- trigonal ScInYN<sub>3</sub> (space group No. 164), +0.75% (0001) biaxial strain: MACE-MPA-0+D3(BJ) (machine-learned potential) volume 13.0 Å³/atom